First-principles data

tetragonal YRu₂GeSi [I4mm]; r2SCAN; E_form -0.8 eV per atom